Co₃Mn (space group No. 71); r²SCAN; plasma frequency 6.09 eV; rms Fermi velocity 5.68 ×10⁵ m/s; resistivity times mean free path 8.84 ×10⁻¹⁶ Ω m²; lowest plasma frequency 5.52 eV; highest plasma frequency 6.36 eV; resistivity times mean free path along best axis 8.36 ×10⁻¹⁶ Ω m²
NiPt₄Si₃Y₂ (space group No. 115); r²SCAN; plasma frequency 3.95 eV; rms Fermi velocity 4.12 ×10⁵ m/s; resistivity times mean free path 13.8 ×10⁻¹⁶ Ω m²; lowest plasma frequency 2.14 eV; highest plasma frequency 4.59 eV; resistivity times mean free path along best axis 10.4 ×10⁻¹⁶ Ω m²
Cu₃Pd₆Sn (space group No. 11); r²SCAN; plasma frequency 4.54 eV; rms Fermi velocity 5.89 ×10⁵ m/s; resistivity times mean free path 14.7 ×10⁻¹⁶ Ω m²; lowest plasma frequency 4.19 eV; highest plasma frequency 4.95 eV; resistivity times mean free path along best axis 12.4 ×10⁻¹⁶ Ω m²
FePd₂Pt₅ (space group No. 139); r²SCAN; plasma frequency 4.76 eV; rms Fermi velocity 3.81 ×10⁵ m/s; resistivity times mean free path 10.1 ×10⁻¹⁶ Ω m²; lowest plasma frequency 3.72 eV; highest plasma frequency 5.20 eV; resistivity times mean free path along best axis 8.85 ×10⁻¹⁶ Ω m²
Ir₄ScZr₃ (space group No. 47); r²SCAN; plasma frequency 5.42 eV; rms Fermi velocity 5.13 ×10⁵ m/s; resistivity times mean free path 9.36 ×10⁻¹⁶ Ω m²; lowest plasma frequency 4.30 eV; highest plasma frequency 6.83 eV; resistivity times mean free path along best axis 5.86 ×10⁻¹⁶ Ω m²
HfIn₂Pd₃ (space group No. 65); r²SCAN; plasma frequency 3.68 eV; rms Fermi velocity 5.44 ×10⁵ m/s; resistivity times mean free path 21.1 ×10⁻¹⁶ Ω m²; lowest plasma frequency 2.61 eV; highest plasma frequency 4.16 eV; resistivity times mean free path along best axis 17.2 ×10⁻¹⁶ Ω m²
Co₃In₂V (space group No. 123); r²SCAN; plasma frequency 2.65 eV; rms Fermi velocity 2.60 ×10⁵ m/s; resistivity times mean free path 20.1 ×10⁻¹⁶ Ω m²; lowest plasma frequency 1.57 eV; highest plasma frequency 3.05 eV; resistivity times mean free path along best axis 14.4 ×10⁻¹⁶ Ω m²
SnZn₁₁ (space group No. 141); r²SCAN; plasma frequency 5.06 eV; rms Fermi velocity 8.20 ×10⁵ m/s; resistivity times mean free path 17.6 ×10⁻¹⁶ Ω m²; lowest plasma frequency 4.92 eV; highest plasma frequency 5.34 eV; resistivity times mean free path along best axis 16.2 ×10⁻¹⁶ Ω m²